Calculated properties

We ran HSE06 on a P antisite on the Al site in GaAlP2 [P-4m2, no. 115] and found that its charge-state transition level (+2/+1) referenced to the VBM is 1.26 eV, its charge-state transition level (+1/0) referenced to the VBM is 1.43 eV, its charge-state transition level (+1/0) under the CBM is 0.86 eV, its charge-state transition level (0/-1) referenced to the VBM is 2.26 eV and its charge-state transition level (0/-1) under the CBM is 0.03 eV.
When a vacancy of B next to a vacancy of N in h-BN [P63/mmc] is calculated with r²SCAN (remark: the host may rearrange around v_B–v_N(+2); the host may rearrange around v_B–v_N(+1)), the charge-state transition level (+2/+1) referenced to the VBM is -0.45 eV.
When the Ca self-interstitial in alpha-CaAlF5 [C2/c, no. 15] is calculated with HSE06 (remark: further charges may be stable), the charge-state transition level (+2/+1) referenced to the VBM is 8.02 eV, the charge-state transition level (+2/+1) under the CBM is 1.61 eV, the charge-state transition level (+1/0) referenced to the VBM is 9.06 eV and the charge-state transition level (+1/0) under the CBM is 0.57 eV.
When Ti on Al's site in berlinite (AlPO4) [P3121] is calculated with HSE06, the charge-state transition level (+1/0) referenced to the VBM is 3.90 eV and the charge-state transition level (+1/0) under the CBM is 3.81 eV.
When a substitutional C impurity at the O site in CuAsO4 [C2/m, no. 12] (4i site at (0.44, 0, 0.14)) is calculated with r2SCAN+rVV10 with HSE06 band edges (remark: further charges may be stable), the charge-state transition level (+2/+1) referenced to the VBM is 1.15 eV, the charge-state transition level (+2/+1) under the CBM is 1.00 eV, the charge-state transition level (+1/0) referenced to the VBM is 1.80 eV and the charge-state transition level (+1/0) under the CBM is 0.35 eV.
We ran r2SCAN with HSE06 band edges on Bi on Zr's site in monoclinic ZrO2 [P21/c] (remark: further charges may be stable) and found that its charge-state transition level (+1/-1) referenced to the VBM is 1.97 eV and its charge-state transition level (+1/-1) under the CBM is 3.24 eV.
When a missing Se atom in AgAl3As2Se2 [P-4m2, no. 115] is calculated with DD-RSH-CAM, the charge-state transition level (+2/0) referenced to the VBM is 0.67 eV, the charge-state transition level (+2/0) under the CBM is 1.77 eV, the charge-state transition level (0/-1) referenced to the VBM is 1.41 eV, the charge-state transition level (0/-1) under the CBM is 1.04 eV, the charge-state transition level (-1/-2) referenced to the VBM is 2.04 eV and the charge-state transition level (-1/-2) under the CBM is 0.40 eV.
When N on O's site in calcite-type InBO3 [R-3c] is calculated with r2SCAN with HSE06 band edges, the charge-state transition level (0/-1) referenced to the VBM is 2.85 eV and the charge-state transition level (0/-1) under the CBM is 1.85 eV.
We ran r2SCAN with HSE06 band edges on a substitutional Mg impurity at the Ga site in Ga2GeSe [I-42d, no. 122] and found that its charge-state transition level (0/-1) referenced to the VBM is 0.29 eV and its charge-state transition level (0/-1) under the CBM is 0.91 eV.
We ran HSE06 on O vacancy in K2SnS6O21 [P-3] (site 6g at 0.18 0.75 0.47) (remark: further charges may be stable) and found that its charge-state transition level (+1/0) referenced to the VBM is 0.86 eV and its charge-state transition level (+1/0) under the CBM is 4.90 eV.
We ran r2SCAN+rVV10 with HSE06 band edges on an Er antisite on the Pr site in PrErH2Cl4 [P-6m2, no. 187] (remark: Its formation energy is below zero at every Fermi level, so either the crystal takes up this defect in bulk, or a competing phase that would limit it isn't listed; 4f levels left out) and found that its charge-state transition level (+1/0) referenced to the VBM is 1.06 eV and its charge-state transition level (+1/0) under the CBM is 3.94 eV.
When O on Cl's site in Mg2BrCl3 [R-3m] is calculated with r2SCAN+rVV10 with HSE06 band edges, the charge-state transition level (+1/0) referenced to the VBM is 1.26 eV, the charge-state transition level (+1/0) under the CBM is 5.26 eV, the charge-state transition level (0/-1) referenced to the VBM is 2.01 eV and the charge-state transition level (0/-1) under the CBM is 4.51 eV.
When Te vacancy in rock-salt SrTe [Fm-3m] is calculated with DD-RSH-CAM (remark: further charges may be stable), the charge-state transition level (+2/+1) referenced to the VBM is 1.42 eV, the charge-state transition level (+2/+1) under the CBM is 1.48 eV, the charge-state transition level (+1/0) referenced to the VBM is 2.34 eV and the charge-state transition level (+1/0) under the CBM is 0.57 eV.
When a substitutional Tm impurity at the Ge site in Cs2RbGe2Br7 [C2/m, no. 12] is calculated with HSE06 (remark: 4f levels left out), the charge-state transition level (+1/0) referenced to the VBM is 1.77 eV and the charge-state transition level (+1/0) under the CBM is 0.00 eV.
When interstitial H in CaY2O4 [Cmcm] is calculated with DD-RSH-CAM, the charge-state transition level (+1/-1) referenced to the VBM is 4.97 eV and the charge-state transition level (+1/-1) under the CBM is 1.20 eV.
When a missing O atom in Ti2SnO6 [P-31m, no. 162] is calculated with HSE06 (remark: further charges may be stable), the charge-state transition level (+2/0) referenced to the VBM is 2.77 eV and the charge-state transition level (+2/0) under the CBM is 0.70 eV.
When Mo on S's site in 2H-MoS2 [P63/mmc] is calculated with HSE06 (remark: The perfect crystal gains by a distortion that a defect or a carrier set off in another calculation, so it is probably unstable at 0 K, and these numbers are for the undistorted form), the charge-state transition level (+1/0) referenced to the VBM is 0.39 eV and the charge-state transition level (+1/0) under the CBM is 0.95 eV.
When a missing O atom in Ba2MgB6O12 [R-3, no. 148] (on the 18f position with (x, y, z) = (0.05, 0.22, 0.41)) is calculated with HSE06, the charge-state transition level (+2/0) referenced to the VBM is 3.13 eV, the charge-state transition level (+2/0) under the CBM is 4.06 eV, the charge-state transition level (0/-1) referenced to the VBM is 5.89 eV, the charge-state transition level (0/-1) under the CBM is 1.30 eV, the charge-state transition level (-1/-2) referenced to the VBM is 6.48 eV and the charge-state transition level (-1/-2) under the CBM is 0.71 eV.
When Hf on Sr's site in cubic SrTiO3 [Pm-3m] is calculated with HSE06 (remark: further charges may be stable; The perfect crystal gains by a distortion that a defect or a carrier set off in another calculation, so it is probably unstable at 0 K, and these numbers are for the undistorted form), the charge-state transition level (+2/+1) referenced to the VBM is 3.34 eV, the charge-state transition level (+2/+1) under the CBM is 0.00 eV, the charge-state transition level (+1/0) referenced to the VBM is 3.34 eV and the charge-state transition level (+1/0) under the CBM is 0.00 eV.
When interstitial Ba in BaMg(CO3)2 [R-3c] is calculated with HSE06 (remark: further charges may be stable), the charge-state transition level (+2/+1) referenced to the VBM is 4.27 eV and the charge-state transition level (+2/+1) under the CBM is 2.01 eV.
When a missing S atom in Cu2HgSiS4 [Pmn21, no. 31] (Wyckoff site 2a, x = 0, y = 0.36, z = 0.09) is calculated with HSE06, the charge-state transition level (0/-1) referenced to the VBM is 1.39 eV and the charge-state transition level (0/-1) under the CBM is 0.25 eV.
When a substitutional Cl impurity at the O site in Ba2WO3F4 [Cc, no. 9] (Wyckoff site 4a, x = 0.06, y = 0.41, z = 0.18) is calculated with r2SCAN with HSE06 band edges, the charge-state transition level (+1/0) referenced to the VBM is 3.75 eV, the charge-state transition level (+1/0) under the CBM is 1.54 eV and the charge-state transition level (0/-1) referenced to the VBM is 4.91 eV.
When C on O's site next to interstitial Li in monoclinic HfO2 [P21/c] is calculated with PBE0 (remark: the host may rearrange around C_O–Li_i(+7); C_O–Li_i(+7) may not be converged; C_O–Li_i(+5) may not be converged), the charge-state transition level (+7/+5) referenced to the VBM is 2.22 eV.
When a substitutional F impurity at the Se site in Zn4Se3S [P-43m, no. 215] is calculated with r2SCAN with HSE06 band edges, the charge-state transition level (+1/-1) referenced to the VBM is 2.01 eV and the charge-state transition level (+1/-1) under the CBM is 0.57 eV.
We ran r2SCAN+rVV10 with HSE06 band edges on Mg on Y's site in YBiSe3 [P21/m] and found that its charge-state transition level (0/-1) referenced to the VBM is 0.01 eV and its charge-state transition level (0/-1) under the CBM is 1.90 eV.
We ran HSE06 on a missing O atom in La5O2NS4 [C2/m, no. 12] (4i site at (0.5, 0, 0.09)) (remark: further charges may be stable) and found that its charge-state transition level (+2/+1) referenced to the VBM is 1.38 eV, its charge-state transition level (+2/+1) under the CBM is 0.89 eV, its charge-state transition level (+1/0) referenced to the VBM is 2.19 eV and its charge-state transition level (+1/0) under the CBM is 0.09 eV.
We ran r2SCAN with HSE06 band edges on N on O's site in Ba4Ti3O10 [Fmm2] (site 8d at 0.24 0 0.27) and found that its charge-state transition level (+1/0) referenced to the VBM is 1.53 eV, its charge-state transition level (+1/0) under the CBM is 2.31 eV, its charge-state transition level (0/-1) referenced to the VBM is 1.76 eV and its charge-state transition level (0/-1) under the CBM is 2.08 eV.
We ran DD-RSH-CAM on the In self-interstitial in BaIn2O4 [P21/m, no. 11] and found that its charge-state transition level (+3/+1) referenced to the VBM is 2.89 eV and its charge-state transition level (+3/+1) under the CBM is 2.13 eV.
When a substitutional B impurity at the Mg site adjacent to a substitutional Ti impurity at the Mg site in periclase (MgO) is calculated with HSE06 (remark: B_Mg–Ti_Mg(-2) has rearranged away from the named sites; the host may rearrange around B_Mg–Ti_Mg(-2); some electrons of B_Mg–Ti_Mg(-2) may be the host's own; B_Mg–Ti_Mg can rearrange into a lower defect), the charge-state transition level (-1/-2) referenced to the VBM is 5.84 eV and the charge-state transition level (-1/-2) under the CBM is 0.70 eV.
When a H interstitial in Sn2TeSe6 [C2/m, no. 12] is calculated with DD-RSH-CAM, the charge-state transition level (+1/0) referenced to the VBM is 0.63 eV and the charge-state transition level (+1/0) under the CBM is 0.00 eV.
When a substitutional Al impurity at the Ti site in Hf2TiS6 [C2/m, no. 12] is calculated with HSE06 (remark: further charges may be stable), the charge-state transition level (+1/-1) referenced to the VBM is 0.02 eV and the charge-state transition level (+1/-1) under the CBM is 1.29 eV.
We ran r²SCAN on a substitutional Ca impurity at the Ga site adjacent to a missing Ga atom in β-Ga2O3 [C2/m, no. 12] (remark: Ca_Ga–v_Ga(-3) may not be converged; Ca_Ga–v_Ga(-4) may not be converged; Ca_Ga–v_Ga can rearrange into a lower defect) and found that its charge-state transition level (-3/-4) referenced to the VBM is 1.71 eV.